DFT results

crystal & space group & system & functional & least direct gap by G0W0 from HSE06 with spin-orbit coupling [eV] & excess of the least direct gap over the band gap by G0W0 from HSE06 with spin-orbit coupling [eV] \\
\hline
monoclinic NaTlO & P2$_{1}$/m & start: HSE06 & G0W0 from HSE06 (with r2SCAN's spin-orbit coupling added) & 3.18 & 0.81 \\